DFT-r2SCAN run on Sn2IrCoNb2 (#6) finished: mean Bader charge (Nb) = 1.26 e, mean Bader charge (Co) = -1.00 e, mean Bader charge (Ir) = -1.77 e, mean Bader charge (Sn) = 0.12 e
r2SCAN+rVV10 run on FeK2GeTe4 (#121) finished: mean Bader charge (K) = 0.79 e, mean Bader charge (Fe) = 0.77 e, mean Bader charge (Ge) = 0.44 e, mean Bader charge (Te) = -0.70 e
DFT-r2SCAN run on IrNb (#51) finished: mean Bader charge (Nb) = 1.24 e, mean Bader charge (Ir) = -1.24 e
r2SCAN+rVV10 run on La6Co2Pt (P-31m) finished: mean Bader charge (La) = 0.81 e, mean Bader charge (Co) = -1.52 e, mean Bader charge (Pt) = -1.81 e
DFT-r2SCAN run on AlCrV (#12) finished: mean Bader charge (V) = 0.33 e, mean Bader charge (Cr) = -0.39 e, mean Bader charge (Al) = 0.06 e
DFT-r2SCAN run on W3B2 (#71) finished: mean Bader charge (W) = 0.60 e, mean Bader charge (B) = -0.91 e
r2SCAN+rVV10 run on InMg3Te4 (#121) finished: mean Bader charge (Mg) = 1.60 e, mean Bader charge (In) = 0.64 e, mean Bader charge (Te) = -1.36 e
DFT-r2SCAN run on Nb5Ru10AlB4 (P4/m) finished: mean Bader charge (Nb) = 1.35 e, mean Bader charge (Ru) = -0.76 e, mean Bader charge (Al) = 1.95 e, mean Bader charge (B) = -0.27 e
DFT-r2SCAN run on GaInAuZr (#47) finished: mean Bader charge (Zr) = 1.43 e, mean Bader charge (Au) = -1.16 e, mean Bader charge (In) = 0.11 e, mean Bader charge (Ga) = -0.38 e
r2SCAN+U run on Pu4NaBr10 (#87) finished: mean Bader charge (Na) = 0.90 e, mean Bader charge (Pu) = 1.66 e, mean Bader charge (Br) = -0.75 e
DFT-r2SCAN run on Nb4Na2O11 (#9) finished: mean Bader charge (Na) = 0.91 e, mean Bader charge (Nb) = 2.90 e, mean Bader charge (O) = -1.22 e
DFT-r2SCAN run on Cu3Ce3Sb4 (#220) finished: mean Bader charge (Ce) = 1.50 e, mean Bader charge (Cu) = -0.35 e, mean Bader charge (Sb) = -0.86 e
r2SCAN+rVV10 run on SnAuYSe3 (#62) finished: mean Bader charge (Y) = 1.95 e, mean Bader charge (Au) = -0.08 e, mean Bader charge (Sn) = 0.96 e, mean Bader charge (Se) = -0.94 e
r2SCAN+rVV10 run on ThPdBaSe3 (#63) finished: mean Bader charge (Ba) = 1.44 e, mean Bader charge (Pd) = -0.28 e, mean Bader charge (Th) = 2.16 e, mean Bader charge (Se) = -1.11 e
r2SCAN+rVV10 run on BiNaK2Sb2 (#72) finished: mean Bader charge (K) = 0.77 e, mean Bader charge (Na) = 0.79 e, mean Bader charge (Bi) = 0.16 e, mean Bader charge (Sb) = -1.24 e
DFT-r2SCAN run on Sc2Rh (Fd-3m) finished: mean Bader charge (Sc) = 1.29 e, mean Bader charge (Rh) = -2.32 e
r2SCAN+U run on Fe3Rb4F12 (#12) finished: mean Bader charge (Rb) = 0.91 e, mean Bader charge (Fe) = 1.94 e, mean Bader charge (F) = -0.79 e
DFT-r2SCAN run on ZrAg3 (Pmmn) finished: mean Bader charge (Zr) = 1.63 e, mean Bader charge (Ag) = -0.54 e
r2SCAN+U run on NiFeIrO6 (P-31c) finished: mean Bader charge (Ni) = 1.45 e, mean Bader charge (Fe) = 1.93 e, mean Bader charge (Ir) = 2.33 e, mean Bader charge (O) = -0.95 e
DFT-r2SCAN run on Al3Rh2NiTiHf2 (#38) finished: mean Bader charge (Hf) = 1.55 e, mean Bader charge (Ti) = 1.42 e, mean Bader charge (Ni) = -3.04 e, mean Bader charge (Rh) = -2.54 e, mean Bader charge (Al) = 1.20 e
DFT-r2SCAN run on GaPd2Mg (#63) finished: mean Bader charge (Mg) = 1.61 e, mean Bader charge (Pd) = -1.00 e, mean Bader charge (Ga) = 0.39 e
DFT-r2SCAN run on AgSbTeO6 (P-31c) finished: mean Bader charge (Ag) = 0.80 e, mean Bader charge (Sb) = 3.03 e, mean Bader charge (Te) = 3.36 e, mean Bader charge (O) = -1.20 e
DFT-r2SCAN run on Al3Ru4Ge (#47) finished: mean Bader charge (Ru) = -1.64 e, mean Bader charge (Al) = 2.08 e, mean Bader charge (Ge) = 0.31 e
DFT-r2SCAN run on ScY2Ge2 (#127) finished: mean Bader charge (Y) = 1.50 e, mean Bader charge (Sc) = 0.85 e, mean Bader charge (Ge) = -1.92 e